Simulation summary

Pb2SmAl3O8 [Pn-3m], Pb on Sm's site by r2SCAN with HSE06 band edges (remark: The perfect crystal gains by a distortion that a defect or a carrier set off in another calculation, so it is probably unstable at 0 K, and these numbers are for the undistorted form; 4f levels left out) => (-1/0) CTL above the VBM 1.73 eV, (-1/0) CTL below the CBM 2.34 eV